First-principles data

crystal & symmetry & method & result \\
\hline
Al2SiTe & I-42d & r²SCAN+rVV10 shifted to the HSE06 gap & calculated offset of the absorption onset above the band gap 0.95 eV; photon energy at which the direct absorption coefficient reaches 10 μm⁻¹ 2.97 eV; α_dir(589 nm) 0.028 per μm; ideal solar cell efficiency η (thickness L = 0.5 μm, direct absorption) 7.8 % \\
NaBiGeS3 & P21/m & r²SCAN shifted to the HSE06 gap + spin-orbit coupling & calculated offset of the absorption onset above the band gap 0.27 eV; α_dir(589 nm) 11 per μm; ideal solar cell efficiency η (thickness L = 0.5 μm, direct absorption) 24.3 % \\